DFT results

Task: estimate the r2SCAN result for Bi2O2Te (bismuth oxytelluride) in I4/mmm (+1.5% shear deformation between [100] and [001]).
Answer: E_strain 0.337 meV atom⁻¹ and shear stress τ 0.359 GPa

Task: estimate the PBEsol result for CsRb2At3 in P-3m1 (under biaxial strain of +0.5% in the (0001) plane).
Answer: E_strain 0.067 meV atom⁻¹ and mean biaxial stress (tension positive) 0.047 GPa

Task: estimate the PBEsol result for Mg2Cd2STe3 in Cm (under biaxial strain of -3.6% in the (001) plane).
Answer: E_strain 13.13 meV atom⁻¹ and mean biaxial stress (tension positive) -1.901 GPa

Q: What does rVV10 give for C2H6N10O2 in P-1 (under biaxial strain of +1% in the (001) plane)?
A: The E_strain is 0.353 meV atom⁻¹ and the mean biaxial stress (tension positive) is 0.632 GPa.

Task: estimate the PET-OMAD-S (machine-learned potential) result for Pt4CoCuAl6 in I4/mmm (under biaxial strain of -1% in the (001) plane).
Answer: E_strain 0.875 meV atom⁻¹ and mean biaxial stress (tension positive) -0.952 GPa

Q: What does GFN1-xTB (tight binding) give for zinc-blende SnGe ((110) biaxial strain, ε∥ = -2.25%, ε⊥ = 0)?
A: The E_strain is 13.20 meV atom⁻¹ and the mean biaxial stress (tension positive) is -3.527 GPa.

Q: What does r2SCAN give for rhombohedral Al4C3 in R-3m (+2.4% uniaxial strain along [11-20])?
A: The E_strain is 5.887 meV atom⁻¹ and the uniaxial stress (tension positive) is 6.837 GPa.

Q: What does PET-OMAD-S (machine-learned potential) give for Y6NiGe2 in P-62m (under biaxial strain of +1% in the (10-10) plane)?
A: The E_strain is 1.372 meV atom⁻¹ and the mean biaxial stress (tension positive) is 0.897 GPa.